Calculated properties

MgGeAs₂(110)/CuInSe₂(110) heterojunction
functional: HSE
remark: not checked against measurements
valence offset (film less substrate): 0.00 eV
conduction offset (film less substrate): 0.79 eV

Li₂S(111)/SrSb₂O₆(112̄0) heterojunction
functional: r2SCAN+rVV10 with HSE06 band edges
valence offset (film less substrate): 2.26 eV
conduction offset (film less substrate): 1.73 eV

GdScO₃(110)/BiGaO₃(010) heterojunction
functional: r2SCAN+rVV10 with HSE06 band edges
remark: 4f levels left out
valence offset (film less substrate): -0.71 eV
conduction offset (film less substrate): 2.63 eV

CdF₂(110)/rhombohedral GeTe(112̄0) heterojunction, lattice match 2
functional: r2SCAN+rVV10 with HSE06 band edges
valence offset (film less substrate): -5.23 eV
conduction offset (film less substrate): -0.712 eV

ZnF₂(100)/HfSiO₄(110) heterojunction, lattice match 2
functional: r2SCAN+rVV10 with HSE06 band edges
valence offset (film less substrate): -1.35 eV
conduction offset (film less substrate): -2.48 eV

AlAs(100)/Ga₂AsP(001) [zincblende (100)] heterojunction, lattice match 4
functional: r2SCAN+rVV10
remark: not checked against measurements
valence offset (film less substrate): -0.35 eV
conduction offset (film less substrate): -0.07 eV

SnO(001)/NiBr₂(0001) heterojunction
functional: r2SCAN+rVV10 with HSE06 band edges
valence offset (film less substrate): 1.89 eV
conduction offset (film less substrate): -1.15 eV

PbClF(001)/SnSe(010) (Cmcm) heterojunction
functional: r2SCAN+rVV10 with HSE06 band edges
valence offset (film less substrate): -3.75 eV
conduction offset (film less substrate): 0.0453 eV

GeSe(001)/CaWO₄(001) heterojunction
functional: r2SCAN+rVV10 with HSE06 band edges
valence offset (film less substrate): 3.41 eV
conduction offset (film less substrate): -0.841 eV

tetragonal HfO₂(001)/hexagonal MoTe₂(0001) heterojunction, lattice match 2
functional: r2SCAN+rVV10 with HSE06 band edges
valence offset (film less substrate): -3.75 eV
conduction offset (film less substrate): 1.34 eV

TiO₂(110) (P4₂/mnm)/hexagonal CdS(112̄0) heterojunction
functional: r2SCAN+rVV10 with HSE06 band edges
valence offset (film less substrate): -1.94 eV
conduction offset (film less substrate): -0.76 eV

CdSnAs₂(110)/cubic CdSe(110) heterojunction
functional: r2SCAN+rVV10
remark: not checked against measurements
valence offset (film less substrate): 0.70 eV
conduction offset (film less substrate): -0.21 eV

F-43m CuCl(110) on I-42d ZnGeP2(110)
functional: r2SCAN+rVV10
remark: this method missed its lab check
valence offset (film less substrate): 0.50 eV
conduction offset (film less substrate): 0.00 eV

GaSb(110)/Y₂O₃(110) heterojunction
functional: r2SCAN+rVV10 with HSE06 band edges
valence offset (film less substrate): 2.74 eV
conduction offset (film less substrate): -2.33 eV

GeSb₂Te₄(0001)/TlInTe₂(100) heterojunction
functional: r2SCAN+rVV10 with HSE06 band edges
valence offset (film less substrate): 0.887 eV
conduction offset (film less substrate): 0.202 eV

I-42d MgGeP2(110) on I-42d CuAlSe2(110), fit 3
functional: r2SCAN+rVV10 with HSE06 band edges
remark: this method missed its lab check
valence offset (film less substrate): -0.09 eV
conduction offset (film less substrate): -0.31 eV